DFT results

ordered ZrIn0.5Al0.5 in No. 119 by HISS+SOC => calculated band-gap energy 0.00 eV
Sc4TeSe2 in Cmcm by DFT-r2SCAN => mean atomic volume 22.2 Å³ per atom
PtAu15 in No. 187, neutral N in an interstitial position (N_i), 32-atom cell by SG4 => average DOS within approximately ±0.4 eV of the Fermi level 0.367 states/eV per atom
Sc3NS2 in No. 164 by DFT-r2SCAN => 3d-projected electron count per Sc site in the occupied bands 1.7, centroid of the occupied Sc 3d PDOS (EF = 0) -3.53 eV, 2p-projected electron count per N site in the occupied bands 4.3, centroid of the occupied N 2p PDOS (EF = 0) -4.20 eV, 3p-projected electron count per S site in the occupied bands 4.8, centroid of the occupied S 3p PDOS (EF = 0) -5.49 eV
NaBeP in No. 194 by DFT-HSE06 => HSE06 conduction-band complexity factor 8, HSE06 electron effective mass along the lightest direction 0.52 mₑ, largest principal electron effective mass (HSE06) 0.68 mₑ, min[E_CB2(k) − E_CB1(k)] for k near the CBM (HSE06) 0.41 eV, assured n-type complexity factor calculated with the HSE06 hybrid functional 8, assured m*_DOS,e (HSE06) 2.26 mₑ
Nb2Mo2AlC3 in No. 194 by optB88-vdW (remark: doubtful: it includes the strain energy of another functional's geometry) => ΔEf -0.42 eV atom⁻¹
Ga2O(PO4) in No. 2, at 300 K by DFT-r2SCAN => lattice thermal conductivity along the a axis within a single 100 nm grain 2.7 W/(m K), b-axis lattice thermal conductivity of a single 100 nm grain 1.8 W/(m K), lattice thermal conductivity along the c axis within a single 100 nm grain 2.4 W/(m K)
KNpF6 in Fm-3m by DFT-r2SCAN => E above hull 5 meV/atom, E_coh per atom 4.83 eV atom⁻¹, ρ 3.10 g/cm³, ΔEf with SOC -3.541 eV atom⁻¹
Mg7Sn2Bi2 in No. 65 by DFT-HSE06 => calculated band-gap energy 0.15 eV
Ca3GeCl8 in No. 166 by DFT-HSE06 => calculated band-gap energy 4.65 eV
ZnIn2Cl4 in C2/m by r2SCAN+rVV10 (remark: without LO-TO splitting) => highest-frequency Γ mode without LO–TO splitting 267 cm⁻¹
Rh3Ir2 in No. 11 by DFT-r2SCAN => density of electronic states at εF 1.10 per eV per atom
MnGaPo2 in No. 164 by DFT-r2SCAN => ρ 6.69 g/cm³, signed distance to the hull of all other phases (positive above) -7 meV/atom, E_coh per atom 2.90 eV atom⁻¹, DOS at EF 0.01 per eV per atom
Ti4MnRu3 in No. 123 by r2SCAN+DMFT at 600 K with a fixed double counting => DMFT magnetic-ion character of the band-edge states (lesser of the two edge values, 0 if there is no gap or a broad band defines it) 0.00 %
SrCoZr2N4 in No. 63 by r2SCAN shifted to the HSE06 gap => refractive index at 589 nm for light polarized along a 3.38, refractive index along the b axis at 589 nm 3.00, c-axis refractive index at 589 nm 2.40
hexagonal La2O3 in P-3m1, interstitial Cl by DFT-HSE06 => acceptor ionization energy (0/−) 2.28 eV, (0/−) defect level below the bottom of the conduction band 3.00 eV
AgScO2 (01-12) on top of ScAlN2 (010) [wurtzite (10-10)] by r2SCAN+rVV10 => separation work 1.45 J/m2, shortest nearest-neighbor distance across the interface 2.18 Å, interface dipole potential 0.638 eV
La3SiSb in No. 65 by r2SCAN+rVV10 => shear elastic modulus 31.1 GPa, Young's modulus 79.0 GPa, ν 0.27, ρ 6.12 g/cm³, modulus of hydrostatic compression 56.7 GPa, universal elastic anisotropy (AU) 0.16
BaLaNi2Sb2 in No. 164 by DFT-r2SCAN (remark: without LO-TO splitting) => highest-frequency Γ mode without LO–TO splitting 212 cm⁻¹
Pb3La2Sn3S12 in No. 26 by DFT-HSE06 => calculated minimum direct energy gap 1.36 eV, calculated SOC-corrected band gap 1.31 eV
CeRuSiH in P4/nmm by DFT-r2SCAN => 3p-projected electron count per Si site in the occupied bands 2.7, centroid of the occupied Si 3p PDOS (EF = 0) -3.02 eV, 1s-projected electron count per H site in the occupied bands 1.1, centroid of the occupied H 1s PDOS (EF = 0) -4.27 eV
Ti2FePtCo2Al2 in No. 115 by DFT-r2SCAN => calculated band-gap energy 0.00 eV
La2SnBr8 in No. 12 by r2SCAN+rVV10 => valence band DOS mass 6.3 mₑ, effective valence band density of states (300 K) 4e+20 cm^-3, valence-band separation Ev1 − Ev2 0.79 eV
LiGeN in Pnma by DD-r2SCANH => calculated direct gap Eg,dir 4.784 eV
SrMg4Ir2 in No. 136 by DFT-r2SCAN => Mg–Ir nearest-neighbor distance 2.69 Å, Sr–Ir nearest-neighbor distance 3.16 Å
LiLuTe2 in No. 166, (11-20) face, 14.7 Å film by DFT-PBEsol => specific surface energy 0.67 J/m2
HfO2/La3Co interface by r2SCAN with HSE06 band edges (remark: a learned potential made the glass; doubtful) => hole injection barrier 4.647 eV
Pd5B in No. 8 by DFT-r2SCAN => second-order elastic constant C44 35.9 GPa, second-order elastic constant C55 58.1 GPa, second-order elastic constant C66 42.7 GPa, second-order elastic constant C15 -8.2 GPa, second-order elastic constant C25 -20.6 GPa, second-order elastic constant C35 13.3 GPa
ZnSe/ZnSSe (68.75% Se) heterojunction on GaAs(001) by HSE06 + SOC => CBM of ZnS0.3125Se0.6875 relative to ZnSe 0.034 eV, VBM of ZnSe relative to ZnS0.3125Se0.6875 0.103 eV, calculated Eg(ZnSe) 2.318 eV, calculated Eg(ZnS0.3125Se0.6875) 2.455 eV
Mg3Ni4Sn2 in No. 164 by DFT-r2SCAN => plasma frequency 4.86 eV, rms Fermi velocity ⟨v_F²⟩^(1/2) 5.68 ×10⁵ m/s, ρ0λ product 12.5 ×10⁻¹⁶ Ω m², lowest plasma frequency ωp 3.46 eV, maximum plasma frequency 5.43 eV, ρ0λ along the best axis 10.4 ×10⁻¹⁶ Ω m²
In8SnO8 in No. 225 by DFT-r2SCAN => calculated band-gap energy 0.00 eV
Ti3ON in No. 161 by DFT-r2SCAN => shear elastic modulus 125 GPa, Young's modulus 318 GPa, ν 0.27, ρ 5.19 g/cm³, modulus of hydrostatic compression 229 GPa, universal elastic anisotropy (AU) 0.12